DFT results

## PtS2 [R-3m], S vacancy, in the growth that favours it most
r²SCAN+rVV10 with HSE06 band edges results
remark: further charges may be stable
defect formation energy with E$_{F}$ halfway between the VBM and CBM: 1.92 eV

## MgCdSe2 [P-4m2], self-trapped electron
r²SCAN+rVV10 results
remark: no self-trapped carrier was found
E$_{trap}$: 0.00 eV

## CaReO4Cl·2H2O [Cmcm]
r²SCAN results
band center of the strongest IR absorption: 3387 cm⁻¹
intensity of the strongest infrared line: 1794 km/mol
sum of IR intensities: 9029 km/mol
maximum polar LO phonon wavenumber: 3498 cm⁻¹

## Ba2AuTe3 [#63]
HSE results
computed E$_{g}$ (with SOC): 0.00 eV

## praseodymium platinum telluride Pr$_{4}$Pt$_{3}$Te [P6$_{3}$/mmc, no. 194]
r²SCAN+rVV10, with independent particles results
extinction coefficient κ of the film at a wavelength of 365 nm: 2.51
film n at 365 nm: 3.22

## I-4 ZnIn2Te4(100) on Pbam PbZrO3(001)
r²SCAN+rVV10 results
work of separation W$_{sep}$: 0.306 J/m2
closest atomic contact across the interface: 2.58 angstrom
dipole potential step across the interface: 0.150 eV

## Y2MgHfO6 [P21/c], (111) surface, ending in O over 2 O, O and O
r²SCAN results
γ$_{surf}$: 1.4 J/m2

## Na$_{2}$Rh$_{2}$GeS$_{6}$ [C2/m, no. 12]
r²SCAN results
mean Bader effective charge Q$_{B}$ of Na: 0.86 e
mean Bader effective charge Q$_{B}$ of Rh: 0.64 e
mean Bader effective charge Q$_{B}$ of Ge: 1.37 e
mean Bader effective charge Q$_{B}$ of S: -0.73 e

## Sc2Se3 [P21/m]
r²SCAN+rVV10 results
one-dimensional rms displacement of Sc atoms at 298 K: 0.096 angstrom
one-dimensional rms displacement of Se atoms at 298 K: 0.093 angstrom

## K3NaGa4O8 [Pca21]
HSE results
computed direct band gap: 4.85 eV

## potassium cerium titanium selenide K$_{3}$Ce$_{3}$TiSe$_{8}$ [R$\bar{3}$m, no. 166]
r²SCAN+rVV10 results
ω$_{p}$: 0.24 eV
rms electron group velocity at E$_{F}$: 0.56 ×10⁵ m/s
resistivity–mean free path product (ρλ): 698 ×10⁻¹⁶ Ω m²
lowest Drude plasma frequency: 0.08 eV
largest principal plasma frequency: 0.29 eV
product of resistivity and electron mean free path along the most favourable axis: 492 ×10⁻¹⁶ Ω m²

## LaYCu2Ga2 [P-3m1]
r²SCAN results
optical reflectivity R at 450 nm: 41 %
optical reflectivity R at 550 nm: 45 %
optical reflectivity R at 633 nm: 54 %
optical reflectivity R at 650 nm: 56 %